r²SCAN gives TiMo₃Sn₂ (space group C2/m, #12) a density of 8.20 g/cm³, an energy above competing phases of 27 meV/atom, a cohesive energy of 4.78 eV/atom and a states at Fermi level of 0.41 per eV per atom. r²SCAN gives AuInSe₂ (space group R3̄m, #166) a density of 7.07 g/cm³, an energy above competing phases of 54 meV/atom and a cohesive energy of 3.14 eV/atom. r²SCAN gives HfNiAs (space group P6̄m2, #187) (NM calculation) a density of 11.14 g/cm³, a cohesive energy of 5.49 eV/atom and a states at Fermi level of 0.585 per eV per atom. r²SCAN+U+rVV10 gives Zr₂TiCl₆ (space group P6₃/m, #176) a density of 3.86 g/cm³ and an energy above competing phases of 73 meV/atom. r²SCAN predicts that Pb₃Zn₂Se₂Te₃ (space group R3m, #160) has a density of 6.100 g/cm³, a mean distance to the nearest neighbour of 2.782 Å, a lattice constant a of 4.276 Å, a lattice constant c of 66.70 Å and a mean distance from the Pb site to its 4 nearest neighbours of 3.105 Å. GGA-PBEsol predicts that Pt2PdGa (space group I4/mmm) has a density of 16.06 g/cm³, an energy above competing phases of 75 meV/atom and a states at Fermi level of 0.72 per eV per atom. r²SCAN+rVV10 gives C₄H₃BrN₂O (space group P2₁/c, #14) a density of 2.36 g/cm³. r²SCAN gives U₂ScB₆C₃ (space group P6/mmm, #191) a density of 8.16 g/cm³. r²SCAN gives Ca₂FeMo₃O₁₂ (space group I4₁/a, #88) a density of 4.64 g/cm³, an energy above competing phases of 48 meV/atom and a cohesive energy of 5.76 eV/atom. r²SCAN+rVV10 gives LaBiSnO₆ (space group Pna2₁, #33) a density of 7.47 g/cm³ and a cohesive energy of 5.17 eV/atom. r²SCAN gives Zr2VSi (space group P4/nmm) a density of 6.04 g/cm³, an energy above competing phases of 46 meV/atom, a cohesive energy of 5.75 eV/atom and a states at Fermi level of 0.76 per eV per atom. r²SCAN+rVV10 predicts that AgTaWO₆ (space group Ima2, #46) has a density of 6.85 g/cm³, an energy above competing phases of 63 meV/atom and a cohesive energy of 6.32 eV/atom. r²SCAN+U+rVV10 gives BiNi₃O₆ (space group Pbcm, #57) a density of 7.78 g/cm³, an energy above competing phases of 66 meV/atom and a states at Fermi level of 0.31 per eV per atom. rev-vdW-DF2 gives Bi₂Se₂S (space group R3m, #160) a density of 7.218 g/cm³, a mean distance to the nearest neighbour of 2.869 Å, a lattice constant a of 4.128 Å, a lattice constant c of 28.43 Å and a mean distance from the Bi site to its 6 nearest neighbours of 2.952 Å. a learned potential predicts that amorphous Si₀.₅₁Al₀.₃La₀.₁₉O₀.₈₉₆N₀.₅₇₃ has a density of 3.708 g/cm³, a number density of 77.458 atoms/nm³ and a mean coordination of the cations of 4.676. r²SCAN+U predicts that CuMgCoF6 (space group C2/c) has a density of 4.32 g/cm³.